First-principles data

crystal; space group; system; theory; remark; result
D03 YMg3; Fm-3m; -; r2SCAN meta-GGA; metallic, and in good metals electrons carry most of the heat; "carrier thermal conductivity at 300 K according to the Wiedemann–Franz law 54 W/(m·K); bulk modulus divided by modulus of rigidity 1.44; longitudinal elastic wave velocity (v_l) 5.47 km s⁻¹; shear wave velocity 3.29 km s⁻¹; average sound velocity 3.64 km s⁻¹; T_Debye 373 K; minimal lattice thermal conductivity (k_min) 0.80 W/(m·K)"
SnC6Si; P3m1; -; DFT (PBEsol); -; mean density of states in a window of roughly ±0.2 eV centred on E_F 0.185 states/eV per atom
RbFe2Se3; Cmcm; at 600 K; r2SCAN+rVV10; -; "lattice contribution to the thermal conductivity 0.56 W/(m·K); isotopically pure lattice thermal conductivity 0.57 W/(m·K); lattice contribution to the thermal conductivity with 100 nm grains 0.53 W/(m·K); phonon thermal diffusivity D_ph 0.36 mm²/s; constant-volume volumetric heat capacity ρc_v 1.58 MJ/(m³ K); heat-capacity-weighted anharmonic linewidth-to-frequency ratio in percent 6.0"
Mn3N4; Pnma; -; r2SCAN meta-GGA; -; "mean atoms-in-molecules (AIM) basin volume for Mn 7.6 Å³; mean atoms-in-molecules (AIM) basin volume for N 11.0 Å³"
La6SbAs3S2; C2/m; -; r2SCAN+rVV10; -; C46 -9.6 GPa
ScPd15Zn4; P4/mmm; -; r2SCAN meta-GGA; -; "reflectivity at 450 nm 57 %; reflectivity at 550 nm 60 %; reflectivity at 633 nm 58 %; reflectivity at 650 nm 58 %"
(001)-oriented FrAlPo2 surface; C2/c; d_slab = 12.3 Å; HSE06 hybrid DFT; -; calculated minimum direct band gap 2.336 eV
Lu2Sc3Ge3; P63/mcm; -; DFT (PBEsol); -; compression modulus 85 GPa
C10H10BrNS; P-1; -; r2SCAN+rVV10; -; "C24 1.8 GPa; C25 -0.5 GPa; C26 3.3 GPa; C34 0.7 GPa; C35 0.3 GPa; C36 0.5 GPa"
Ti2Pd2AlSb; I-42d; Al vacancy; r2SCAN with HSE06 band edges; -; "ε(+3/+2) − E_v 0.24 eV; E_c − ε(+3/+2) 0.62 eV; ε(+2/+1) − E_v 0.32 eV; E_c − ε(+2/+1) 0.55 eV; ε(+1/0) − E_v 0.43 eV; E_c − ε(+1/0) 0.44 eV"
MnRu2Zn; P4/mmm; -; r2SCAN meta-GGA; -; "interband ε_2 at 3 eV 19; interband ε_2 at 5 eV 7.8"
(100)-oriented As2Se3 surface; Pnma; Se termination above AsSe, from the bulk band edges; HSE06 hybrid DFT; -; surface ionization energy 5.48 eV